Task: estimate the HSE06+BSE result for magnesium metagermanate (space group P2$_{1}$/m) (+2.4% (001) biaxial strain).
Answer: binding energy of the lowest direct exciton 0.861 eV, energy of the lowest bright exciton 4.286 eV and refractive index at 589 nm with excitons 1.761
In the lab, unstrained MgGeO3 (phase not stated) shows a refractive index of 1.741 (at 589 nm, least principal value).

Task: estimate the r2SCAN result for Ra2PtThO6 (space group Fm-3m).
Answer: distance to the next valence band 0.00 eV

Task: estimate the r2SCAN+D3(BJ) result for GdFClI (space group R3m) (remark: doubtful).
Answer: hole mass (harmonic mean over directions) 0.714 m_e

Q: What does r2SCAN give for Rh12GaB6 (space group Im-3)?
A: The nearest neighbours (B–B) is 1.82 Å, the nearest neighbours (Rh–B) is 2.09 Å and the nearest neighbours (Rh–Ga) is 2.71 Å.

Task: estimate the r2SCAN with HSE06 band edges result for a Sc monovacancy (VSc) in half-Heusler NiScSb (space group F-43m) (remark: further charges may be stable).
Answer: transition level above valence band (-1/-2) 0.02 eV, transition level below conduction band (-1/-2) 0.37 eV, transition level above valence band (-2/-3) 0.15 eV and transition level below conduction band (-2/-3) 0.24 eV

Task: estimate the r2SCAN result for Sn$_{2}$Ga$_{3}$FeSc$_{3}$ (space group P-62m) (remark: The state that began with all its spins parallel has lost its moments, and lies 38 meV per spin above this order in r2SCAN, which is far less than parallel spins do in the model. So its spins don't follow the model, and none of these values can be relied on).
Answer: Curie Weiss temperature -627 K

Q: What does LDA give for Hg6TeS5 (space group P31m)?
A: The energy of formation is -0.31 eV per atom.

Q: What does r2SCAN give for V$_{8}$N (space group P4$_{2}$/mnm) (T = 600 K)?
A: The median speed (heat carriers along the best direction) is 2.1 km/s and the median lifetime (heat carriers along the best direction) is 8.9 ps.

Task: estimate the r2SCAN+rVV10 with HSE06 band edges result for an Al dopant on a Sn site (AlSn) in SnCdSbP (space group Cc).
Answer: transition level above valence band (0/-1) 0.02 eV and transition level below conduction band (0/-1) 0.57 eV

Task: estimate the r2SCAN and HSE06 result for Ca6NiN5 (space group P63/mcm).
Answer: electronic permittivity 5.45, ionic permittivity 8.48, refractive index 2.34, birefringence 0.221, reflectance below the gap 0.160 and electronic polarisability 28.7 Å³ per formula unit

Q: What does r2SCAN with HSE06 band edges give for Cl on O's site in CaC2O4 (space group Pmna) (site 4h at 0 0.47 0.18)?
A: The zero phonon line (hole capture at charge 0) is 2.57 eV, the relaxation energy (hole capture at charge 0) is 1.15 eV, the mean phonon energy (hole capture at charge 0) is 138 meV, the classical barrier to nonradiative capture (hole capture at charge 0) is 0.44 eV, the emission peak if radiative (hole capture at charge 0) is 1.42 eV and the emission width at 300 K (hole capture at charge 0) is 0.94 eV.

Task: estimate the r2SCAN result for Ti$_{6}$Ca$_{2}$O$_{11}$N$_{2}$ (space group Cm).
Answer: hole mass (along b) 2.9 m_e, hole mass (at 13° from a) 18 m_e and hole mass (at 13° from the normal to the ab plane) 36 m_e

Task: estimate the r2SCAN result for a (001)-oriented surface of In(SeO₃)(OH) (space group P1̄, #2) (terminated by 2 O over Se, from the bulk band edges).
Answer: surface electron affinity 3.22 eV

Task: estimate the r2SCAN+U result for CrCuRbF$_{6}$ (space group C2).
Answer: electrons per atom (filled shells, Rb 4p) 6.0, band centre from the valence band top (filled shells, Rb 4p) -9.14 eV, electrons per atom (filled shells, Cu 3d) 9.1, band centre from the valence band top (filled shells, Cu 3d) -3.44 eV, electrons per atom (filled shells, Cr 3d) 3.9 and band centre from the valence band top (filled shells, Cr 3d) -2.18 eV

Q: What does r2SCAN give for Co$_{3}$GeSi$_{2}$ (space group P6/mmm)?
A: The plasma frequency is 5.27 eV, the rms Fermi velocity is 6.78 ×10⁵ m/s, the resistivity times mean free path is 12.3 ×10⁻¹⁶ Ω m², the lowest plasma frequency is 2.38 eV, the highest plasma frequency is 8.48 eV and the resistivity times mean free path along best axis is 4.89 ×10⁻¹⁶ Ω m².

Task: estimate the r2SCAN result for LiPd3Al (space group Cmcm).
Answer: states at the Fermi level 0.25 per eV per atom